Simulation summary

| Crystal | Symmetry | System | Functional | Remark | Result |
|---|---|---|---|---|---|
| AlGaN (Al fraction 0.25)–In₀.₂₅Al₀.₃₁₂₅Ga₀.₄₃₇₅N heterointerface on a (0001) GaN substrate | - | - | HSE06+SOC | - | electron barrier from the first layer into the second -0.608 eV; computed first layer's gap 3.683 eV; computed second layer's gap 2.904 eV |
| Re(0001)/rutile-type SnO₂(101) stack | - | - | r2SCAN+rVV10 | the interface didn't stay intact; this method failed a lab check: a work of adhesion's change between two substrates | work of separation 2.59 J/m²; work of adhesion (at most twice the metal's surface energy) 2.59 J/m²; contact angle 101 degrees |
| NdZn₂Si₂ | I4/mmm | - | linear response in r2SCAN | - | electron-phonon coupling λ 0.49 |
| Hf₂TiC₃ | P-3m1 | - | r2SCAN+DMFT at 600 K with a fixed double counting, paramagnetic | - | paramagnet's gap by DMFT 0.0 eV; mass enhancement by DMFT 1.02; electronic heat capacity coefficient γ by DMFT, per formula unit 1.8 mJ/(mol K²); largest instantaneous local moment along one axis by DMFT 1.45 μB; paramagnet's largest lasting local moment along one axis by DMFT 0.06 μB |
| BaLuPd₂P₂ | P-3m1 | - | r²SCAN | - | density of states within about 0.2 eV of the Fermi level 0.215 states/eV per atom; Drude plasma energy (mean over directions) 3.830 eV; Drude plasma energy (in the basal plane) 4.677 eV; Drude plasma energy (along c) 0.520 eV; resistivity times mean free path, ρλ (mean over directions) 25.76 10⁻¹⁶ Ω m²; resistivity times mean free path, ρλ (in the basal plane) 17.28 10⁻¹⁶ Ω m² |
| Cr₆AlP | Pm-3 | - | r²SCAN | - | volume 12 Å³ per atom |
| Zn2Sc6O | Fm-3m | on the lattice of Mg2Sc6O | MACE-MPA-0 (machine-learned potential) | - | lowest optical phonon at the zone centre (negative if imaginary) -70.56 cm⁻¹ |
| In0.0625Ga0.9375As0.4375Sb0.5625/In0.8125Ga0.1875As0.3125Sb0.6875 on GaSb(001) | - | - | HSE06+SOC | - | hole barrier from the first layer into the second -0.146 eV |